DFT (r2SCAN) predicts that Pb3MgO4 (space group P4/mmm) has a volume of the conventional unit cell of 141.6 Å³, a number of formula units Z of 1 and a volume per atom of 17.70 Å³.

r2SCAN+rVV10 predicts that rhombohedral Sr2Ba2As2Te (space group R-3m) has a unit-cell volume (hexagonal axes) of 802.6 Å³ and a number of formula units Z of 3.

r2SCAN+D4 gives S8O (space group Cmc21) a volume of the unit cell (36 atoms) of 884.5 Å³.

DFT (r2SCAN) predicts that SrAl2Ge2O8 (space group C2/c) has a volume of the conventional unit cell of 1508 Å³ and a number of formula units Z of 8.

DFT (PBE) predicts that rhombohedral Co2(OH)3Br (cobalt hydroxybromide) (space group R-3m) has a conventional cell volume (hexagonal axes) of 625.9 Å³ and a number of atoms in the cell of 54.

SevenNet-0 (machine-learned potential) gives fluorite-type CoSi2 (space group Fm-3m) a conventional cell volume (Z = 4) of 154.2 Å³.

DFT (r2SCAN) predicts that Rb3Au3Sb2 (space group R-3m) has a volume of the unit cell (hexagonal axes) of 807.6 Å³ and a number of atoms in the cell of 24.

DFT (PBE) predicts that orthorhombic Ti2LaKO6 (space group Amm2) has a volume of the unit cell (20 atoms) of 246.1 Å³ and a volume per atom of 12.30 Å³.